Computed values

r²SCAN run on CCo2HfSi in #63 finished: magnitude of m_s(Co) with SOC = 0.65 μ_B
r²SCAN run on B2Mn5Mo2W in #127 finished: magnitude of m_s(W) with SOC = 0.59 μ_B, net μ_spin (SOC) = 0.70 μB per formula unit
r2SCAN+rVV10 run on NpRbTe3Tl in #11 finished: magnitude of m_s(Np) with SOC = 3.36 μ_B
r²SCAN run on BiTiZr in #129 finished: magnitude of m_s(Ti) with SOC = 0.38 μ_B
r²SCAN run on ThCr2Si2 in I4/mmm finished: magnitude of m_s(Cr) with SOC = 3.01 μ_B
r²SCAN run on AlTe4Ti2 in #12 finished: magnitude of m_s(Ti) with SOC = 1.14 μ_B, net μ_spin (SOC) = 2.76 μB per formula unit
r²SCAN run on Am3N4Y in #65 finished: magnitude of m_s(Am) with SOC = 5.33 μ_B, magnitude of m_s(N) with SOC = 0.25 μ_B, net μ_spin (SOC) = 17.47 μB per formula unit
r²SCAN run on CeNp5S6 in #12 finished: magnitude of m_s(Ce) with SOC = 0.93 μ_B, magnitude of m_s(Np) with SOC = 3.47 μ_B
r2SCAN+U+rVV10 run on Fr2I4Ni in #11 finished: magnitude of m_s(Ni) with SOC = 1.58 μ_B
r2SCAN+U+rVV10 run on Br4Cs2F2W in #12 finished: magnitude of m_s(W) with SOC = 0.85 μ_B
r²SCAN run on V2W3Cr2 in R-3m finished: magnitude of m_s(V) with SOC = 0.58 μ_B, magnitude of m_s(Cr) with SOC = 0.75 μ_B
r²SCAN run on Hf2RuTi in #123 finished: magnitude of m_s(Ti) with SOC = 1.14 μ_B
r²SCAN run on plutonium monoselenide in #166 finished: magnitude of m_s(Pu) with SOC = 4.86 μ_B
r²SCAN run on CoMg6Sn2 in #189 finished: magnitude of m_s(Co) with SOC = 1.19 μ_B
r²SCAN run on FeGaNbOs in #216 finished: magnitude of m_s(Fe) with SOC = 2.44 μ_B, magnitude of m_s(Os) with SOC = 0.16 μ_B
r2SCAN+U run on KAgPuCl6 in P-31c finished: magnitude of m_s(Pu) with SOC = 3.70 μ_B, net μ_spin (SOC) = 3.86 μB per formula unit
r2SCAN+U run on Br4ILiU in #12 finished: magnitude of m_s(U) with SOC = 1.82 μ_B
r2SCAN+rVV10 run on CsLiNpS3 in #63 finished: magnitude of m_s(Np) with SOC = 2.77 μ_B
r2SCAN+rVV10 run on CGd2I2 in #164 finished: magnitude of m_s(Gd) with SOC = 6.95 μ_B
r²SCAN run on AuNbTi in #11 finished: magnitude of m_s(Ti) with SOC = 0.54 μ_B
r²SCAN run on Hf3MnN8Sc3 in #166 finished: magnitude of m_s(Mn) with SOC = 2.65 μ_B
r2SCAN+rVV10 run on BaNpS6U in #163 finished: magnitude of m_s(U) with SOC = 0.14 μ_B, magnitude of m_s(Np) with SOC = 2.69 μ_B
r²SCAN run on Os2Yb in #194 finished: magnitude of m_s(Yb) with SOC = 0.07 μ_B
r²SCAN run on Fe3Ir3Si2 in R3m finished: magnitude of m_s(Ir) with SOC = 0.51 μ_B, net μ_spin (SOC) = 10.37 μB per formula unit
r2SCAN+rVV10 run on Tl3Bi2PuS6 in C2/m finished: magnitude of m_s(Pu) with SOC = 4.54 μ_B
r²SCAN run on Co6PtSc12 in #204 finished: magnitude of m_s(Sc) with SOC = 0.16 μ_B, magnitude of m_s(Co) with SOC = 0.82 μ_B, net μ_spin (SOC) = 0.13 μB per formula unit
r²SCAN run on TaNi2B2 in I4/mmm finished: magnitude of m_s(Ni) with SOC = 0.16 μ_B
r²SCAN run on Ge2La6Sn in #71 finished: magnitude of m_s(La) with SOC = 0.17 μ_B, net μ_spin (SOC) = 2.35 μB per formula unit
r²SCAN run on SrMnPuO6 in P-31c finished: magnitude of m_s(Mn) with SOC = 2.44 μ_B, magnitude of m_s(Pu) with SOC = 1.91 μ_B, net μ_spin (SOC) = 4.88 μB per formula unit
r²SCAN run on TaNb2Co9 in R-3m finished: magnitude of m_s(Ta) with SOC = 0.28 μ_B, magnitude of m_s(Nb) with SOC = 0.34 μ_B, net μ_spin (SOC) = 5.61 μB per formula unit
r2SCAN+U run on O8S2TlV in #148 finished: magnitude of m_s(V) with SOC = 1.58 μ_B, net μ_spin (SOC) = 2.00 μB per formula unit
r²SCAN run on Pt12VZn3 in #123 finished: magnitude of m_s(V) with SOC = 1.21 μ_B